At the DFT-PBEsol level, MgZr₂Si in P4/mmm shows a volume of the unit cell (4 atoms) of 74.79 Å³ and a volume per atom of 18.70 Å³.